When electrons in huntite-type YGa3(BO3)4 (R32) is calculated with r2SCAN with spin–orbit coupling, the Seebeck coefficient at 300 K (doping 1e+18 per cm³) is -434 μV/K, the Seebeck coefficient at 300 K (doping 1e+19 per cm³) is -244 μV/K, the Seebeck coefficient at 300 K (doping 1e+20 per cm³) is -120 μV/K and the Seebeck coefficient at 300 K (doping 1e+21 per cm³) is -50 μV/K.
When holes in swedenborgite (NaBe4SbO7) is calculated with HSE06 with spin–orbit coupling, the Seebeck coefficient at 300 K (doping 1e+18 per cm³) is 757 μV/K, the Seebeck coefficient at 300 K (doping 1e+19 per cm³) is 559 μV/K, the Seebeck coefficient at 300 K (doping 1e+20 per cm³) is 363 μV/K and the Seebeck coefficient at 300 K (doping 1e+21 per cm³) is 174 μV/K.
We ran r2SCAN with spin–orbit coupling on electrons in BaZrN2 (P4/nmm) and found that its Seebeck coefficient at 300 K (doping 1e+18 per cm³) is -458 μV/K, its Seebeck coefficient at 300 K (doping 1e+19 per cm³) is -260 μV/K and its Seebeck coefficient at 300 K (doping 1e+20 per cm³) is -76 μV/K.
We ran HSE06 with spin–orbit coupling on mobile electrons in KLi3PbO4 (No. 2) and found that its Seebeck coefficient at 300 K (doping 1e+18 per cm³) is -410 μV/K, its Seebeck coefficient at 300 K (doping 1e+19 per cm³) is -219 μV/K and its Seebeck coefficient at 300 K (doping 1e+20 per cm³) is -73 μV/K.
We ran r2SCAN with spin–orbit coupling on mobile electrons in Hf2TiS6 (No. 12) (remark: The undoped crystal's own electrons and holes change the coefficient by 10 μV/K or more up to 10¹⁸ per cm³ at 600 K and up to 10¹⁹ at 900 K, and the second set's often at heavier doping and lower temperature too. Those values, of which some even have their sign reversed, hang on the gap, and on giving electrons and holes the same relaxation time. r2SCAN usually makes a gap too narrow. HSE06 gives these bands a gap of 1.28 eV) and found that its Seebeck coefficient at 300 K (doping 1e+18 per cm³) is -598 μV/K, its Seebeck coefficient at 300 K (doping 1e+19 per cm³) is -400 μV/K, its Seebeck coefficient at 300 K (doping 1e+20 per cm³) is -211 μV/K and its Seebeck coefficient at 300 K (doping 1e+21 per cm³) is -78 μV/K.
We ran r2SCAN with spin–orbit coupling on mobile electrons in Sr3CrN3 (No. 176) (remark: The undoped crystal's own electrons and holes change the coefficient by 10 μV/K or more up to 10²⁰ per cm³ at 300 K, up to 10²¹ at 600 K and up to 10²¹ at 900 K, and the second set's often at heavier doping and lower temperature too. Those values, of which some even have their sign reversed, hang on the overlap, and on giving electrons and holes the same relaxation time. r2SCAN can close a real gap. HSE06 gives these bands no gap) and found that its Seebeck coefficient at 300 K (doping 1e+18 per cm³) is -5 μV/K, its Seebeck coefficient at 300 K (doping 1e+19 per cm³) is -5 μV/K, its Seebeck coefficient at 300 K (doping 1e+20 per cm³) is -4 μV/K and its Seebeck coefficient at 300 K (doping 1e+21 per cm³) is 6 μV/K.
When mobile electrons in ordered Hf0.875Ti0.125O2 (No. 2) is calculated with HSE06 (remark: The electrons are so heavy that they may hop rather than move in bands, which the calculation assumes), the Seebeck coefficient at 300 K (doping 1e+18 per cm³) is -757 μV/K, the Seebeck coefficient at 300 K (doping 1e+19 per cm³) is -559 μV/K, the Seebeck coefficient at 300 K (doping 1e+20 per cm³) is -360 μV/K and the Seebeck coefficient at 300 K (doping 1e+21 per cm³) is -159 μV/K.
We ran r2SCAN with spin–orbit coupling on mobile electrons in Mg3PN (No. 127) and found that its Seebeck coefficient at 300 K (doping 1e+18 per cm³) is -426 μV/K, its Seebeck coefficient at 300 K (doping 1e+19 per cm³) is -236 μV/K, its Seebeck coefficient at 300 K (doping 1e+20 per cm³) is -86 μV/K and its Seebeck coefficient at 300 K (doping 1e+21 per cm³) is -32 μV/K.
We ran HSE06 with spin–orbit coupling on holes in PtGe2Te2Se2 (No. 12) and found that its Seebeck coefficient at 300 K (doping 1e+18 per cm³) is 524 μV/K, its Seebeck coefficient at 300 K (doping 1e+19 per cm³) is 327 μV/K, its Seebeck coefficient at 300 K (doping 1e+20 per cm³) is 141 μV/K and its Seebeck coefficient at 300 K (doping 1e+21 per cm³) is 30 μV/K.
We ran r2SCAN with spin–orbit coupling on holes in Li7VN4 (P42/nmc) and found that its Seebeck coefficient at 300 K (doping 1e+18 per cm³) is 532 μV/K, its Seebeck coefficient at 300 K (doping 1e+19 per cm³) is 336 μV/K, its Seebeck coefficient at 300 K (doping 1e+20 per cm³) is 154 μV/K and its Seebeck coefficient at 300 K (doping 1e+21 per cm³) is 43 μV/K.
We ran r2SCAN with spin–orbit coupling on holes in K2ZrSi3O9 (P63/m) (remark: The holes are so heavy that they may hop rather than move in bands, which the calculation assumes) and found that its Seebeck coefficient at 300 K (doping 1e+18 per cm³) is 768 μV/K, its Seebeck coefficient at 300 K (doping 1e+19 per cm³) is 570 μV/K, its Seebeck coefficient at 300 K (doping 1e+20 per cm³) is 372 μV/K and its Seebeck coefficient at 300 K (doping 1e+21 per cm³) is 180 μV/K.
We ran r2SCAN with spin–orbit coupling on holes in LaAgTiO4 (No. 129) and found that its Seebeck coefficient at 300 K (doping 1e+18 per cm³) is 667 μV/K, its Seebeck coefficient at 300 K (doping 1e+19 per cm³) is 468 μV/K, its Seebeck coefficient at 300 K (doping 1e+20 per cm³) is 270 μV/K and its Seebeck coefficient at 300 K (doping 1e+21 per cm³) is 83 μV/K.
When mobile electrons in Ba2Mg2P3 (No. 12) is calculated with r2SCAN with spin–orbit coupling (remark: The undoped crystal's own electrons and holes change the coefficient by 10 μV/K or more up to 10¹⁸ per cm³ at 600 K and up to 10¹⁹ at 900 K, and the second set's often at heavier doping and lower temperature too. Those values hang on the gap, and on giving electrons and holes the same relaxation time. r2SCAN usually makes a gap too narrow. HSE06 gives these bands a gap of 0.94 eV), the Seebeck coefficient at 300 K (doping 1e+18 per cm³) is -526 μV/K, the Seebeck coefficient at 300 K (doping 1e+19 per cm³) is -329 μV/K, the Seebeck coefficient at 300 K (doping 1e+20 per cm³) is -142 μV/K and the Seebeck coefficient at 300 K (doping 1e+21 per cm³) is -12 μV/K.
When holes in WO(P2O7) (No. 62) is calculated with r2SCAN with spin–orbit coupling (remark: The holes are so heavy that they may hop rather than move in bands, which the calculation assumes), the Seebeck coefficient at 300 K (doping 1e+18 per cm³) is 699 μV/K, the Seebeck coefficient at 300 K (doping 1e+19 per cm³) is 501 μV/K, the Seebeck coefficient at 300 K (doping 1e+20 per cm³) is 304 μV/K and the Seebeck coefficient at 300 K (doping 1e+21 per cm³) is 120 μV/K.
When holes in Rb2PtAs2 (No. 63) is calculated with HSE06 with spin–orbit coupling, the Seebeck coefficient at 300 K (doping 1e+18 per cm³) is 651 μV/K, the Seebeck coefficient at 300 K (doping 1e+19 per cm³) is 453 μV/K, the Seebeck coefficient at 300 K (doping 1e+20 per cm³) is 253 μV/K and the Seebeck coefficient at 300 K (doping 1e+21 per cm³) is 40 μV/K.
We ran r2SCAN with spin–orbit coupling on mobile electrons in SrVAsO6 (No. 163) and found that its Seebeck coefficient at 300 K (doping 1e+18 per cm³) is -607 μV/K, its Seebeck coefficient at 300 K (doping 1e+19 per cm³) is -409 μV/K, its Seebeck coefficient at 300 K (doping 1e+20 per cm³) is -215 μV/K and its Seebeck coefficient at 300 K (doping 1e+21 per cm³) is -48 μV/K.
We ran r2SCAN with spin–orbit coupling on mobile electrons in AgZnF3 (No. 167) and found that its Seebeck coefficient at 300 K (doping 1e+18 per cm³) is -386 μV/K, its Seebeck coefficient at 300 K (doping 1e+19 per cm³) is -196 μV/K and its Seebeck coefficient at 300 K (doping 1e+20 per cm³) is -60 μV/K.
We ran r2SCAN with spin–orbit coupling on holes in RbYS2 (R-3m) and found that its Seebeck coefficient at 300 K (doping 1e+18 per cm³) is 530 μV/K, its Seebeck coefficient at 300 K (doping 1e+19 per cm³) is 337 μV/K, its Seebeck coefficient at 300 K (doping 1e+20 per cm³) is 174 μV/K and its Seebeck coefficient at 300 K (doping 1e+21 per cm³) is 49 μV/K.
We ran r2SCAN with spin–orbit coupling on holes in AgHg2AlTe4 (No. 121) (remark: The undoped crystal's own electrons and holes change the coefficient by 10 μV/K or more up to 10¹⁸ per cm³ at 600 K and up to 10¹⁹ at 900 K, and the second set's often at heavier doping and lower temperature too. Those values, of which some even have their sign reversed, hang on the gap, and on giving electrons and holes the same relaxation time. r2SCAN usually makes a gap too narrow. HSE06 gives these bands a gap of 0.74 eV) and found that its Seebeck coefficient at 300 K (doping 1e+18 per cm³) is 476 μV/K, its Seebeck coefficient at 300 K (doping 1e+19 per cm³) is 282 μV/K, its Seebeck coefficient at 300 K (doping 1e+20 per cm³) is 113 μV/K and its Seebeck coefficient at 300 K (doping 1e+21 per cm³) is 35 μV/K.
When holes in palladous bromide (PdBr2) (No. 15) is calculated with HSE06 with spin–orbit coupling, the Seebeck coefficient at 300 K (doping 1e+18 per cm³) is 561 μV/K, the Seebeck coefficient at 300 K (doping 1e+19 per cm³) is 364 μV/K, the Seebeck coefficient at 300 K (doping 1e+20 per cm³) is 175 μV/K and the Seebeck coefficient at 300 K (doping 1e+21 per cm³) is 55 μV/K.
When mobile electrons in Sr6YSc(BO3)6 (No. 148) is calculated with HSE06 with spin–orbit coupling, the Seebeck coefficient at 300 K (doping 1e+18 per cm³) is -483 μV/K, the Seebeck coefficient at 300 K (doping 1e+19 per cm³) is -292 μV/K, the Seebeck coefficient at 300 K (doping 1e+20 per cm³) is -154 μV/K and the Seebeck coefficient at 300 K (doping 1e+21 per cm³) is -90 μV/K.
We ran HSE06 with spin–orbit coupling on holes in lead pyroantimonate (Pb2Sb2O7) (No. 46) and found that its Seebeck coefficient at 300 K (doping 1e+18 per cm³) is 728 μV/K, its Seebeck coefficient at 300 K (doping 1e+19 per cm³) is 530 μV/K, its Seebeck coefficient at 300 K (doping 1e+20 per cm³) is 332 μV/K and its Seebeck coefficient at 300 K (doping 1e+21 per cm³) is 140 μV/K.
When mobile electrons in CuBe2GaSe4 (No. 121) is calculated with r2SCAN with spin–orbit coupling, the Seebeck coefficient at 300 K (doping 1e+18 per cm³) is -424 μV/K, the Seebeck coefficient at 300 K (doping 1e+19 per cm³) is -240 μV/K, the Seebeck coefficient at 300 K (doping 1e+20 per cm³) is -118 μV/K and the Seebeck coefficient at 300 K (doping 1e+21 per cm³) is -40 μV/K.
We ran r2SCAN with spin–orbit coupling on holes in Ba2Cu2S3 (No. 12) (remark: The undoped crystal's own electrons and holes change the coefficient by 10 μV/K or more up to 10¹⁸ per cm³ at 600 K and up to 10¹⁹ at 900 K, and the second set's often at heavier doping and lower temperature too. Those values, of which some even have their sign reversed, hang on the gap, and on giving electrons and holes the same relaxation time. r2SCAN usually makes a gap too narrow. HSE06 gives these bands a gap of 1.49 eV) and found that its Seebeck coefficient at 300 K (doping 1e+18 per cm³) is 576 μV/K, its Seebeck coefficient at 300 K (doping 1e+19 per cm³) is 379 μV/K, its Seebeck coefficient at 300 K (doping 1e+20 per cm³) is 197 μV/K and its Seebeck coefficient at 300 K (doping 1e+21 per cm³) is 76 μV/K.